Simulation summary

According to DD-PBE0, TlYbS2 [P63/mmc, hexagonal] (remark: 4f levels left out) has a calculated band gap of 1.90 eV.
According to r2SCAN meta-GGA, Cu2CdSn3S8 [R-3m] (no spin) has a calculated band gap of 0.85 eV.
At the N12-SX level, InGa2BSb4 [P-4m2, tetragonal] shows a calculated band gap of 0.33 eV.
According to HSE06 hybrid DFT, Rb3TaTeSe3 [R3m] has a calculated band gap of 2.87 eV.
According to HSE06 hybrid DFT, SrIr2GeSi [P4/nmm, tetragonal] has a calculated band gap of 0.00 eV.
At the HSE06 hybrid DFT level, Cu2ZnSiTe2Se2 [P1] shows a calculated band gap of 1.65 eV.
At the HISS+SOC level, NaHClBr [Cm, monoclinic] (+1.5% (100) biaxial strain) shows a calculated band gap of 6.21 eV.
According to HSE06 hybrid DFT, the NiAuAgIn2(11-20) surface [P3m1, trigonal] (slab thickness = 4.4 Å) has a calculated band gap of 0.00 eV.